At the AM05 level, Pt2Si3 (space group P6_3/mmc, #194) (P = 8 GPa) shows a theoretical band gap of 0.0 eV.